With PBEsol, we obtain for Au2GeTe3 [Imm2] a lowest optical phonon at the zone centre (negative if imaginary) of 24.41 cm⁻¹.

Calculations on cubic Laves phase TaCr2 ([111] axis strained uniaxially by +2%) with r2SCAN yield a lowest optical phonon at the zone centre (negative if imaginary) of 147.9 cm⁻¹.

Calculations on cesium hexafluoroiodate(V) (CsIF6) [R-3m, #166] with PBEsol yield a lowest optical phonon at the zone centre (negative if imaginary) of -48.37 cm⁻¹, a mean electronic relative permittivity of 2.221, a long-wavelength refractive index (mean over directions) of 1.490 and a birefringence (extraordinary less ordinary index) of 0.007.

Calculations on Cu2MgSnSTe3 [Cm] with MACE-MPA-0 (machine-learned potential) yield a lowest optical phonon at the zone centre (negative if imaginary) of 50.42 cm⁻¹.